Simulation summary

With r2SCAN, we obtain for Cu2MgSiTeSe3 (Cm, #8) (T = 300 K) a κph of 4.3 W m⁻¹ K⁻¹, a phonon thermal conductivity of the isotopically pure crystal of 4.4 W m⁻¹ K⁻¹, a lattice thermal conductivity including grain-boundary scattering (100 nm grains) of 2.1 W m⁻¹ K⁻¹, a lattice contribution to the thermal diffusivity of 2.6 mm²/s, a constant-volume heat capacity of 1.65 MJ/(m³ K) and a heat-capacity-weighted anharmonic linewidth (% of frequency) of 2.2.

With r2SCAN with HSE06 band edges, we obtain for the point defect O_i in cubic spinel zinc gallate (growth conditions most conducive to defect formation) an E_form at the VBM (q = +1) of 2.25 eV, an E_form at the VBM (q = 0) of 3.60 eV, an E_form at the VBM (q = -1) of 7.61 eV and an E_form at the VBM (q = -2) of 11.95 eV.

Calculations on CdSbAs (P3m1, #156) with PBEsol yield a lowest ω_opt(Γ) (< 0 if imaginary) of 94.44 cm^-1.

Calculations on AgTi2S4 (C2/m, #12) with r2SCAN yield an Ag 4d orbital occupancy per atom of 9.8, a mean energy of the filled silver 4d states measured from the Fermi level of -4.34 eV, a Ti 3d orbital occupancy per atom of 2.7, a mean energy of the filled titanium 3d states measured from the Fermi level of -3.55 eV, a S 3p orbital occupancy per atom of 4.7 and a mean energy of the filled sulfur 3p states measured from the Fermi level of -3.98 eV.

With r2SCAN, we obtain for a (110) slab of zinc-blende boron phosphide (F-43m, #216) a specific surface energy of 2.10 J m⁻².

With r2SCAN+rVV10, we obtain for Zn(H2PO4)2·2H2O (P21/c) a G of 25.8 GPa, an E of 66.7 GPa, a Poisson's ratio σ of 0.29, a density ρ of 2.68 g/cm³, a bulk modulus of 48.6 GPa and a universal anisotropic index of 0.85.

With r2SCAN, we obtain for La11Pd4Zn9 (Cmmm, #65) a La 5d orbital occupancy per atom of 2.5, a mean energy of the filled lanthanum 5d states measured from the Fermi level of -1.76 eV, a La 4f orbital occupancy per atom of 0.2, a mean energy of the filled lanthanum 4f states measured from the Fermi level of -1.40 eV, a Pd 4d orbital occupancy per atom of 9.2 and a mean energy of the filled palladium 4d states measured from the Fermi level of -3.55 eV.

Calculations on Cs2NaAsS4 (C2/m, #12) with r2SCAN+rVV10 yield a Cs 5p orbital occupancy per atom of 6.0, an occupied Cs 5p band centre relative to the VBM of -7.46 eV, an As 4s orbital occupancy per atom of 1.4, an occupied As 4s band centre relative to the VBM of -12.67 eV, an As 4p orbital occupancy per atom of 2.7 and a S 3p orbital occupancy per atom of 4.9.

Calculations on Ru2GaAl (P4/mmm, #123) with r2SCAN yield a worst-axis ρ0λ of 6.08 ×10⁻¹⁶ Ω m².

Calculations on Sn3Se2S2 (C2/m) with r2SCAN+rVV10 yield a vibrational Helmholtz free energy at 50 K of 27 meV atom⁻¹, a vibrational Helmholtz free energy at 100 K of 21 meV atom⁻¹, a vibrational Helmholtz free energy at 200 K of -3 meV atom⁻¹, a vibrational Helmholtz free energy at 298 K of -38 meV atom⁻¹, a vibrational Helmholtz free energy at 600 K of -187 meV atom⁻¹ and a vibrational Helmholtz free energy at 1000 K of -445 meV atom⁻¹.

Calculations on C4H7I2NS2 (Cc, #9) with DD-r2SCANH+SOC yield a calculated Eg of 4.00 eV.

With r2SCAN+rVV10, we obtain for WB26N27 (Cm) an enthalpy of formation of -1.27 eV per atom.

Calculations on Ti3S4 (P6_3/m, #176) with r2SCAN yield a real part of the dielectric function at 633 nm of 1.1 and an ε2 at 633 nm of 9.3.

Calculations on NiGaAl (Pnma, #62) with r2SCAN yield a magnitude of e²qQ/h at the Ga site of 37.5 MHz, a highest nuclear quadrupole resonance frequency of gallium of 21.3 MHz, an EFG Vzz (Al) of 3.40 ×10²¹ V/m², an Al-site field-gradient asymmetry parameter of 0.82, a magnitude of e²qQ/h at the Al site of 12.1 MHz and a highest nuclear quadrupole resonance frequency of aluminum of 3.29 MHz.

Calculations on UCuSn (P6_3/mmc, #194) with r2SCAN yield a worst-axis ρ0λ of 83.9 ×10⁻¹⁶ Ω m².

Calculations on ScHfZr4Si4 (P4/m, #83) with r2SCAN yield a magnitude of ms(Sc) with SOC of 0.22 μ_B and a net spin magnetic moment including spin–orbit interaction of 1.23 μB per formula unit.

Calculations on MgRuGa (Pmmm, #47) with r2SCAN yield a D(EF) of 0.35 per eV per atom.

With BLYP, we obtain for Ti6Ga2O (Fm-3m) (remark: doubtful: the gap is so narrow that the bands may be crossed or inverted) a calculated lowest direct band-gap energy E_dir of 0.145 eV.

With r2SCAN, we obtain for InB6Sb7 (R3, #146) an enthalpy of formation of 0.35 eV per atom.

With r2SCAN with HSE06 band edges, we obtain for Cr on Y's site in YPS4 (I41/acd) (site 8a at 0 0.25 0.38) (remark: further charges may be stable) an E(2+/+) - E_VBM of 0.15 eV, an E_CBM - E(2+/+) of 3.06 eV, an E(+/0) - E_VBM of 0.22 eV, an E_CBM - E(+/0) of 2.99 eV, an E(0/-) - E_VBM of 1.72 eV and an E_CBM - E(0/-) of 1.48 eV.

Calculations on AlB2-type calcium diboride (spin-orbit: if heavy) with linear response in r2SCAN yield a λ of 1.15.

With r2SCAN, we obtain for La4MgIn12 (Im-3m, #229) a La 5d orbital occupancy per atom of 2.3, a mean energy of the filled lanthanum 5d states measured from the Fermi level of -2.10 eV, a La 4f orbital occupancy per atom of 0.1, a mean energy of the filled lanthanum 4f states measured from the Fermi level of -1.10 eV, an In 5s orbital occupancy per atom of 1.2 and a mean energy of the filled indium 5s states measured from the Fermi level of -5.35 eV.

Calculations on CaGaSbO5 (C2/c, #15) with r2SCAN yield a magnitude of e²qQ/h at the Ga site of 12.8 MHz, a highest nuclear quadrupole resonance frequency of gallium of 6.87 MHz, an EFG Vzz (Sb) of -3.12 ×10²¹ V/m², a Sb-site field-gradient asymmetry parameter of 0.60, a magnitude of e²qQ/h at the Sb site of 40.9 MHz and a highest nuclear quadrupole resonance frequency of antimony of 11.6 MHz.

With r2SCAN, we obtain for Mg6IrZn12 (R-3, #148) a nearest-neighbour Zn–Zn distance of 2.52 angstrom, a minimum Ir–Zn interatomic distance of 2.60 angstrom and a minimum Mg–Zn interatomic distance of 2.75 angstrom.

With r2SCAN+rVV10, we obtain for Y4BiAs2Se (P2/m, #10) an unscreened plasma energy of the conduction electrons of 3.59 eV, a minimum unscreened ħω_p over polarizations of 3.45 eV, a position of the lowest plasmon resonance of 1.00 eV, a width Δ(ħω) of the transparency band above the plasmon of 0.00 eV, a percentage of solar radiation absorbed by an opaque slab of 64 % and a visible light transmission (VLT) through a 10 nm film of 47 %.

With r2SCAN, we obtain for AgZn2GaSe4 (I-42m, #121) an electronic contribution to the dielectric constant from r2SCAN of 7.05.

With r2SCAN, we obtain for AuPO4 (C2/c) (at 300 K) a frequency below which phonons contribute 50% of κL in 100 nm grains of 68 cm^-1 and a frequency below which phonons contribute 90% of κL in 100 nm grains of 179 cm^-1.

With r2SCAN+rVV10, we obtain for Rb2UO2I4 (C2/m, #12) an energy above the hull (EAH) of 67 meV atom⁻¹, an atomisation energy per atom of 4.08 eV per atom, a density ρ of 4.75 g/cm³ and an energy of formation including the spin-orbit interaction of -1.956 eV per atom.

With r2SCAN, we obtain for NaTbO2 (I4_1/amd, #141) (T = 300 K) a phonon thermal conductivity along the a axis of 7.0 W m⁻¹ K⁻¹, a LTC along the b-axis of 7.0 W m⁻¹ K⁻¹ and a c-axis phonon thermal conductivity kph of 5.8 W m⁻¹ K⁻¹.

Calculations on 1T-PtS2 (P-3m1) (+2.25% shear strain between [1-100] and [0001]) with PBEsol0 yield a calculated lowest direct band-gap energy E_dir of 2.306 eV.

With r2SCAN, we obtain for LaGdZn6Si3 (P-6, #174) an atomic volume of 18.0 Å³ per atom.

Calculations on Tl3U3VS8 (R-3m, #166) with r2SCAN+rVV10 yield a magnetic moment per atom of 0.67 μ_B/atom.